Computed values

| crystal | symmetry | functional | remark | result |
|---|---|---|---|---|
| AuCu2In | P-3m1 | GGA-PBE | - | conventional cell volume (Z = 1) 66.67 Å³; volume per atom 16.67 Å³ |
| As2PSn3 | C2/m | r²SCAN+rVV10 | - | unit cell volume 651.7 Å³; number of atoms in the cell 24; volume per atom 27.15 Å³ |
| H3MgNa | R-3c | r²SCAN | - | unit-cell volume (hexagonal axes, 30 atoms) 328.8 Å³ |
| MnO3Yb | Pnma | HSE | - | unit cell volume (Z = 4) 221.8 Å³ |
| CoPb2 | C2/m | PET-OMat-S (machine-learned potential) | - | volume of the unit cell 274.0 Å³; number of atoms in the cell 12 |
| Ag8SiGe3S12 | P1 | r²SCAN | - | cell volume V 527.6 Å³; number of formula units Z 1 |
| Ga2MnY6 | P-62m | r²SCAN | - | cell volume V (9 atoms) 242.1 Å³ |
| Ca2PtAg | Fm-3m | r²SCAN | - | cell volume 360.5 Å³; number of atoms in the cell 16; volume per atom 22.53 Å³ |
| O5PbTi2 | C2 | Hartree-Fock | - | cell volume V 611.9 Å³; number of formula units Z 6 |
| CaCu4Ni2 | I4/mmm | GGA-PBEsol | - | unit cell volume (Z = 2) 183.1 Å³ |
| MgCd4Se5 | I-4 | r²SCAN | - | volume of the conventional unit cell 565.9 Å³; number of atoms in the cell 20 |
| Fe2P-type BaI2 | - | MACE-MPA-0+D3(BJ) (machine-learned potential) | - | volume of the unit cell 369.8 Å³; number of formula units Z 3 |
| Al2MoRh | P4/mmm | GGA-PBE | - | unit cell volume 57.94 Å³; number of formula units Z 1; volume per atom 14.48 Å³ |
| BiTeV | Pmn21 | DFT-LDA | not the ground state | unit cell volume 144.5 Å³; number of formula units Z 2 |
| ScZrSb | I4/mmm | r²SCAN | - | unit cell volume 276.7 Å³; number of atoms in the cell 12; volume per atom 23.06 Å³ |
| Hf2PtV3 | R-3m | PET-OMat-S (machine-learned potential) | - | unit cell volume (hexagonal axes, 18 atoms) 297.6 Å³; volume per atom 16.53 Å³ |